First-principles data

Within r2SCAN meta-GGA, Y4Pd2O (space group P21/m) is found to have a formation enthalpy of -1.40 eV atom⁻¹. Within revPBE, pyrite-type osmium diselenide is found to have a formation enthalpy of -0.08 eV atom⁻¹. Experimentally, it has a formation enthalpy of -120.1 kJ/mol (cubic, 298 K). Within vdW-DF, AlInSe2 (space group R3m) (remark: doubtful: it includes the strain energy of another functional's geometry) is found to have a formation enthalpy of -0.68 eV atom⁻¹. Within PET-OMAD-S (machine-learned potential), Ga2SeSTe (space group Cc) is found to have a formation enthalpy of -0.52 eV atom⁻¹. A substitutionally disordered alloy of PbTe1−xSx (x = 0.886) (space group #225) was studied in r2SCAN+rVV10, where its formation enthalpy equals -0.63 eV atom⁻¹. Within r2SCAN meta-GGA, Ba4Hf3TiO12 (space group Amm2) is found to have a formation enthalpy of -3.59 eV atom⁻¹. CaMg2Ni2 intermetallic (space group #139) was studied in MACE-MPA-0 (machine-learned potential), where its formation enthalpy equals -0.10 eV atom⁻¹. MgAg2 intermetallic (space group #63) was studied in r2SCAN meta-GGA, where its formation enthalpy equals -0.14 eV atom⁻¹. Within r2SCAN meta-GGA, V6ReOs intermetallic (space group #123) is found to have a formation enthalpy of -0.37 eV atom⁻¹. Within r2SCAN+U, sodium iron vanadium oxide (NaFe3V3O12) (space group #1) is found to have a formation enthalpy of -2.11 eV atom⁻¹. Within r2SCAN+U, calcium copper oxide (Ca7Cu17O24) (space group #25) is found to have a formation enthalpy of -1.51 eV atom⁻¹. Within HSE06 hybrid DFT, scandium tin fluoride (ScSnF5) (space group #71) (remark: doubtful: it includes the strain energy of another functional's geometry) is found to have a formation enthalpy of -3.32 eV atom⁻¹.